Computed values

Formula & Symmetry & Theory & Result \\
\hline
GaYP₂ (gallium yttrium phosphide) & P3m1 & DFT-PBE & cell volume (Z = 1) 104.6 Å³ \\
PbSnO3 & R-3 & DFT-r2SCAN & unit-cell volume (hexagonal axes, 30 atoms) 522.6 Å³ \\